DFT results

We ran PBE on SnWO5 (Amm2, No. 38) and found that its cell volume is 203.0 Å³ and its number of atoms in the cell is 14.
We ran PET-OMat-S (machine-learned potential) on PbSi2C2Sn (P3m1, No. 156) and found that its cell volume is 102.8 Å³ and its number of formula units Z is 1.
When ordered Ba0.5Sr0.5ZrO3 (Cmcm, No. 63) is calculated with MACE-MPA-0 (machine-learned potential), the cell volume is 596.9 Å³ and the number of atoms in the cell is 40.
We ran r²SCAN on ScAcO3 (R-3c) and found that its cell volume (hexagonal axes, Z = 6) is 415.8 Å³.
When ErCoGe2 (Cmcm) is calculated with r²SCAN, the cell volume is 274.2 Å³ and the number of formula units Z is 4.
When chalcopyrite silver aluminum sulfide is calculated with OFR2, the cell volume is 333.1 Å³ and the number of atoms in the cell is 16.
When EuRh2H4 (I4_1/a, No. 88) is calculated with r²SCAN, the cell volume is 286.4 Å³, the number of formula units Z is 4 and the volume per atom is 10.23 Å³.
We ran optB86b-vdW on MgZrGa6 (P4/mmm, No. 123) and found that its cell volume (8 atoms) is 138.9 Å³.
We ran r²SCAN+rVV10 on La2AcIn (P4/mmm) and found that its cell volume is 269.6 Å³, its number of atoms in the cell is 8 and its volume per atom is 33.70 Å³.
We ran r²SCAN on Ag2TaNbO6 (C2/m, No. 12) and found that its cell volume is 570.4 Å³ and its number of formula units Z is 4.
We ran LDA on NaCl-type lanthanum phosphide and found that its cell volume is 210.9 Å³, its number of atoms in the cell is 8 and its volume per atom is 26.36 Å³.
When ordered Sn1.5Ge0.5SiN4 (Pm, No. 6) is calculated with PBEsol, the cell volume is 184.7 Å³ and the number of atoms in the cell is 14.
We ran r²SCAN on cation-ordered orthorhombic zinc titanium nitride and found that its cell volume is 191.4 Å³ and its number of atoms in the cell is 16.
When Sc2SnSb (Cmcm, No. 63) is calculated with r²SCAN, the cell volume is 394.7 Å³, the number of atoms in the cell is 16 and the volume per atom is 24.67 Å³.
We ran PBE+U on MnFe2NiO6 (P-1, No. 2) and found that its cell volume is 205.2 Å³ and its number of atoms in the cell is 20.
When Hf2CoAl3 (P6_3/mmc, No. 194) is calculated with MACE-MPA-0 (machine-learned potential), the cell volume (Z = 2) is 195.0 Å³.